Calculated properties

Zn2Hg2SSe3 (P-421m)
functional: DFT-LDA
formation energy: -0.44 eV per atom

K3USb3Se8 (R-3m, rhombohedral)
functional: r²SCAN+rVV10
formation energy: -0.93 eV per atom

Tl2TeBr6 (P4/mnc, tetragonal)
functional: RPBE
remark: it relaxed far from the starting structure
formation energy: -0.65 eV per atom

Hf3AgCu2 (P4/mmm, tetragonal)
functional: r2SCAN meta-GGA
formation energy: -0.01 eV per atom

SrIr4P3 (P4/mmm, tetragonal)
functional: r2SCAN meta-GGA
formation energy: -0.77 eV per atom

A15 V3Ni
functional: HSE06 hybrid DFT
remark: doubtful: it includes the strain energy of another functional's geometry
formation energy: -0.13 eV per atom

AlIn3S2Se4 (Cm, monoclinic)
functional: r2SCAN meta-GGA
formation energy: -0.77 eV per atom

Cr2N (P-31m, trigonal)
functional: MACE-MPA-0 (a learned potential that was trained on PBE), at its own relaxed structure and not DFT's
formation energy: -0.39 eV per atom
lab value: formation enthalpy = -26.5 kcal/mol (298 K)

BiAlTeO6 (P312, trigonal)
functional: r2SCAN meta-GGA
formation energy: -1.83 eV per atom

Mg2PAt (I-42d, tetragonal)
functional: LAK
remark: doubtful: it includes the strain energy of another functional's geometry
formation energy: -0.81 eV per atom

CuInTiS4 (Imma, orthorhombic)
functional: r2SCAN meta-GGA
formation energy: -0.98 eV per atom

Sn2(PO4)F (P2_1/c, monoclinic), no spin
functional: r²SCAN+rVV10
formation energy: -2.08 eV per atom

ScAl (Cmcm, orthorhombic)
functional: r2SCAN meta-GGA
formation energy: -0.44 eV per atom

Ba2SrMg2As4 (C2/m, monoclinic)
functional: DFT-LDA
remark: doubtful: it includes the strain energy of another functional's geometry
formation energy: -1.02 eV per atom

TaMnPd6 (P4/mmm, tetragonal)
functional: r2SCAN meta-GGA
formation energy: -0.48 eV per atom

Ge3Si5 (Fmm2)
functional: HSE06 hybrid DFT
remark: doubtful: it includes the strain energy of another functional's geometry
formation energy: 0.01 eV per atom